DFT results

Q: What does r2SCAN shifted to the HSE06 gap give for AgAuAl2O4 (space group P-6m2)?
A: The ordinary index n_o at 589 nm (E ⊥ c) is 2.87 and the n (E ∥ c, λ = 589 nm) is 2.34.

Task: estimate the r2SCAN meta-GGA result for Sc3B5Sb (space group #164).
Answer: D_calc 4.48 g cm⁻³, E_coh 5.86 eV atom⁻¹ and DOS at the Fermi level 0.349 per eV per atom

Task: estimate the PET-OMat-S (machine-learned potential) result for La2InN (space group P63/mmc).
Answer: lowest Γ-point phonon frequency excluding acoustic modes (imaginary reported as negative) 26.42 cm-1

Q: What does r2SCAN with HSE06 band edges give for O vacancy in MgCd3O4 (space group P-43m) (in the growth that favours it most) (remark: further charges may be stable)?
A: The defect formation energy at mid-gap is -0.27 eV.

Task: estimate the HSE06 hybrid DFT result for CeNiSiH2 (space group P63/mmc).
Answer: computed electronic band gap 0.00 eV

Task: estimate the r2SCAN+rVV10 result for CdKRb2Cl5 (space group #71).
Answer: absolute value of the nuclear quadrupole coupling constant of potassium 1.20 MHz, highest nuclear quadrupole resonance frequency of potassium 0.671 MHz, V_zz(Cd) 0.73 ×10²¹ V/m² and EFG asymmetry parameter η at the Cd site 0.90

Task: estimate the r2SCAN meta-GGA result for U2Ni12P7 (space group P-6).
Answer: Fermi-level density of states 0.69 per eV per atom

Task: estimate the r2SCAN+rVV10 and r2SCAN result for BiAg3Te3 (space group #148).
Answer: hole Fröhlich coupling constant 0.757, hole polaron stabilization energy 9.6 meV, polaron-renormalised hole mass 0.52 mₑ and average LO phonon energy 13 meV

Task: estimate the r2SCAN+rVV10 with HSE06 band edges result for a film of Ga2AsP (100) [zincblende (110)] on tetragonal barium titanate (110).
Answer: valence-band offset (Ga2AsP minus BaTiO3) 3.33 eV and conduction-band offset (Ga2AsP minus BaTiO3) 1.80 eV

Q: What does r2SCAN meta-GGA give for BiRu2Sc6 (space group #71)?
A: The average Sc Bader charge is 1.23 e, the average Ru Bader charge is -2.73 e and the average Bi Bader charge is -1.93 e.

Task: estimate the r2SCAN+rVV10 result for Am2Se2S (space group #63).
Answer: average Am Bader charge 1.65 e, average Se Bader charge -1.08 e and average S Bader charge -1.14 e

Q: What does MN15-L give for WNbCr2N4 (space group #156) (+1.6% (0001) biaxial strain)?
A: The computed electronic band gap is 0.00 eV.

Task: estimate the r2SCAN meta-GGA result for TiRh2Zn (space group P4/mmm).
Answer: interband contribution to ε_2 at 0.5 eV 41, interband contribution to ε_2 at 0.75 eV 34, interband contribution to ε_2 at 1 eV 31, interband contribution to ε_2 at 1.25 eV 31, interband contribution to ε_2 at 1.5 eV 27 and interband contribution to ε_2 at 2 eV 24

Task: estimate the MACE-MPA-0 (machine-learned potential) result for Mg3NiMn2 (space group #123).
Answer: lowest Γ-point phonon frequency excluding acoustic modes (imaginary reported as negative) 104.8 cm-1

Q: What does r2SCAN+rVV10 give for ZnNbTi2 (space group #225)?
A: The bulk modulus K is 118 GPa.

Q: What does r2SCAN meta-GGA give for ordered AlP0.6As0.4 (space group #160) (-2.4% (0001) biaxial strain)?
A: The lowest Γ-point phonon frequency excluding acoustic modes (imaginary reported as negative) is 58.67 cm-1, the average κ_L at 300 K is 55.51 W/(m·K), the phonon thermal conductivity κ_ph in the plane normal to c at 300 K is 65.58 W/(m·K) and the lattice thermal conductivity (κ_xx + κ_yy + κ_zz)/3 at 300 K with one isotope per element is 55.51 W/(m·K).

Q: What does r2SCAN meta-GGA give for InPtPd (space group #12)?
A: The stiffness matrix element C44 is 65.9 GPa, the stiffness matrix element C55 is 43.5 GPa, the stiffness matrix element C66 is 67.5 GPa, the stiffness matrix element C15 is 12.0 GPa, the stiffness matrix element C25 is -0.1 GPa and the stiffness matrix element C35 is -21.2 GPa.

Task: estimate the vdW-DF3-opt2 result for ZrCd2O4 (space group #74).
Answer: direction-averaged hole mass m_h (harmonic mean) 1.489 mₑ

Q: What does r2SCAN+U give for Mn2La2O7 (space group #227)?
A: The O 2p orbital occupancy per atom is 4.8 and the oxygen 2p band centre (filled states only, valence band top at zero) is -2.01 eV.

Q: What does r2SCAN meta-GGA give for ZnAuCuTi (space group #216)?
A: The shear modulus of elasticity is 28.1 GPa, the Young's modulus (Y) is 79.2 GPa, the Poisson's ratio ν is 0.41, the D_calc is 10.6 g cm⁻³, the bulk modulus (K) is 148 GPa and the universal elastic anisotropy index is 20.

Task: estimate the r2SCAN meta-GGA result for GaSrO3 (space group #221).
Answer: shear modulus of elasticity 32 GPa and Young's modulus (Y) 91 GPa

Task: estimate the r2SCAN meta-GGA result for AuLiPd6Pt4 (space group #139).
Answer: lowest Γ-point phonon frequency excluding acoustic modes (imaginary reported as negative) 54.28 cm-1

Task: estimate the rev-vdW-DF2 result for VWTa2S8 (space group #44) (1 GPa).
Answer: cell volume per atom 18.1 Å^3/atom

Q: What does r2SCAN meta-GGA give for PtLaSi3 (space group #107)?
A: The ρλ along the worst axis is 41.4 ×10⁻¹⁶ Ω m².